HSE06+D3(BJ) run on BiSbTe2S (space group P2/m) finished: volume = 28.6 Å³ per atom
r²SCAN run on CuGaAl2 (space group P4/mmm) finished: field gradient Vzz (Cu) = 0.14 ×10²¹ V/m², field gradient's asymmetry (Cu) = 0.00, quadrupole coupling size (Cu) = 0.726 MHz, highest NQR line (Cu) = 0.363 MHz, field gradient Vzz (Al) = 0.55 ×10²¹ V/m², field gradient's asymmetry (Al) = 0.00
r2SCAN+rVV10 run on AuRb3Se2 (space group R-3c) finished: formation energy = -1.08 eV per atom
r2SCAN+U run on CoLi4GeO6 (space group C2) finished: effective density of valence states at 300 K = 1.3e+20 per cm³, distance to the next valence band of its spin = 0.25 eV, distance to the valence top of the other spin = 0.14 eV
r2SCAN+U run on TiWO10P2 (space group P2_1) finished: calculated least direct gap = 0.93 eV
r2SCAN+rVV10 run on In2TeS4 (space group I4/m) finished: shear modulus = 18.4 GPa, Young's modulus = 44.9 GPa, Poisson ratio = 0.22, density = 4.51 g/cm³, hydrostatic bulk modulus = 25.4 GPa, universal anisotropy index = 1.3
r²SCAN run on Ga4Nb2Zr (space group I4/mmm) finished: field gradient Vzz (Zr) = 7.94 ×10²¹ V/m², field gradient's asymmetry (Zr) = 0.00, quadrupole coupling size (Zr) = 33.8 MHz, highest NQR line (Zr) = 10.1 MHz, field gradient Vzz (Nb) = -8.88 ×10²¹ V/m², field gradient's asymmetry (Nb) = 0.00
r²SCAN run on RbLi2(BH4)3 (space group P6222) finished: gap slope with pressure = 121 meV/GPa, calculated gap slope with log volume = -2.06 eV, calculated least direct gap slope with log volume = -2.06 eV, hydrostatic bulk modulus = 17.0 GPa
r²SCAN run on Ir2ThSi2 (space group P4/nmm) finished: resistivity times mean free path along worst axis = 47.2 ×10⁻¹⁶ Ω m²
r²SCAN run on L12 Mn3Ge (space group Pm-3m) finished: volume = 13.5 Å³ per atom
r²SCAN run on Ta6Ba3Si4O26 (space group P-62m) finished: bulk modulus = 112 GPa
HSE06 run on GaPtSr (space group P-6m2) finished: density of states within about 0.2 eV of the Fermi level = 0.443 states/eV per atom, mean Fermi velocity = 6.639 10⁵ m/s
r²SCAN run on GaMoTaB3(0 1 0) surface (space group Cmcm) finished: surface energy = 1.25 J/m²
r²SCAN run on PtPd2Mn2 (space group Immm) finished: electrons per atom (filled shells, Mn 3d) = 5.4, band centre from the Fermi level (filled shells, Mn 3d) = -3.31 eV, electrons per atom (filled shells, Pd 4d) = 9.4, band centre from the Fermi level (filled shells, Pd 4d) = -2.90 eV, electrons per atom (filled shells, Pt 5d) = 9.2, band centre from the Fermi level (filled shells, Pt 5d) = -3.48 eV
r²SCAN run on GaAgBa (space group C2/m) finished: unscreened plasma energy of free electrons = 2.96 eV, least unscreened plasma energy over polarisations = 1.97 eV, lowest plasmon = 8.60 eV, plasmonic quality −ε1/ε2 at 633 nm = 0.13, sunlight absorbed by an opaque piece = 46 %, daylight through a 10 nm film = 34 %
r²SCAN run on AlSrSi2 (space group Pnma) finished: plasma frequency = 1.57 eV, rms Fermi velocity = 3.17 ×10⁵ m/s, resistivity times mean free path = 70.8 ×10⁻¹⁶ Ω m², lowest plasma frequency = 1.07 eV, highest plasma frequency = 2.09 eV, resistivity times mean free path along best axis = 45.8 ×10⁻¹⁶ Ω m²
r²SCAN run on TaPu3Li3S8 (space group R-3m) finished: sizes of spin moments (with spin-orbit coupling, Pu) = 4.57 μB, sizes of spin moments (with spin-orbit coupling, Ta) = 0.40 μB, net spin moment (with spin-orbit coupling) = 15.50 μB per formula unit
EAM (force field) run on Pd3Mo (space group Pmm2) (remark: without LO-TO splitting) finished: highest zone-center phonon frequency = 199 cm⁻¹
r²SCAN run on MgSiAsP (space group I2_12_12_1), at 300 K finished: lattice thermal conductivity = 18 W/(m K), isotopically pure lattice thermal conductivity = 18 W/(m K), lattice thermal conductivity in 100 nm grains = 7.2 W/(m K), lattice thermal diffusivity = 11 mm²/s, isochoric heat capacity = 1.61 MJ/(m³ K), heat capacity weighted anharmonic linewidth percent of frequency = 0.59
r²SCAN run on AgRh2Gd3 (space group P4/mmm) finished: interband ε2 (0.5 eV) = 51, interband ε2 (0.75 eV) = 39, interband ε2 (1 eV) = 29, interband ε2 (1.25 eV) = 23, interband ε2 (1.5 eV) = 16, interband ε2 (2 eV) = 12
r²SCAN run on Sr6In5Sn (space group Cmmm) finished: calculated band gap = 0.00 eV
r²SCAN run on Cd4Mg2Sr (space group I4/mmm) finished: permittivity at 633 nm (ε1) = -20, permittivity at 633 nm (ε2) = 26
r²SCAN run on Ga2Ti(0 0 1) surface (space group I4_1/amd), top layer Ga, then Ti finished: outer atoms move out from slab middle (Ga) = 0.05 Å
r²SCAN run on AcFeTh2N5 (space group I4/mcm) finished: states at Fermi level with spin-orbit coupling = 0.23 per eV per atom
r²SCAN run on Zn4CuFe4 (space group I4/mmm) finished: mean Bader charge (Fe) = 0.08 e, mean Bader charge (Cu) = -0.26 e, mean Bader charge (Zn) = -0.01 e
r2SCAN+rVV10 run on tetragonal TiAl3(112) on top of monoclinic Ta2O5(100) (remark: this method failed a lab check: work of separation) finished: work of separation = 1.63 J/m²
r2SCAN+rVV10 run on AlY3Se6 (space group Cmc2_1) finished: nearest neighbours (Al–Se) = 2.38 Å, nearest neighbours (Y–Se) = 2.79 Å
r2SCAN+rVV10 run on OsHg2NaO4 (space group I-4m2) finished: sizes of spin moments (with spin-orbit coupling, Os) = 0.31 μB
r²SCAN run on CoMoW (space group Fddd) finished: wavelength (dip in reflectance) = 410 nm, reflectance (dip in reflectance) = 55 %
r²SCAN run on Au4CaBa (space group P6/mmm) finished: interband ε2 (0.5 eV) = 45, interband ε2 (0.75 eV) = 19, interband ε2 (1 eV) = 7.0, interband ε2 (1.25 eV) = 5.9, interband ε2 (1.5 eV) = 10, interband ε2 (2 eV) = 13
GGA-PBEsol run on B20 MnSi (space group P2_13), +0.5% biaxial strain in the (110) plane finished: net magnetic moment = 0.46 μB per atom [expt.: unstrained MnSi (B20, P213): saturation moment per atom 0.2 μB (spontaneous moment per Mn; helimagnetic in zero field)]
r²SCAN run on EuCm(PO4)2 (space group I-4m2) finished: sizes of spin moments (with spin-orbit coupling, Eu) = 5.98 μB, sizes of spin moments (with spin-orbit coupling, Cm) = 6.22 μB, net spin moment (with spin-orbit coupling) = 6.75 μB per formula unit